K2S (#194) was studied in LDA, where its cell volume equals 154.3 Å³ and its number of atoms in the cell equals 6.